Computed values

crystal & symmetry & method & result \\
\hline
monoclinic In$_2$PAs & Pm, monoclinic & PET-OMAD-S (machine-learned potential) & cell volume (12 atoms) 321.4 Å³ \\
HgZn3SeTe3 & Pmm2 & DFT-r2SCAN & cell volume V (8 atoms) 228.3 Å³ \\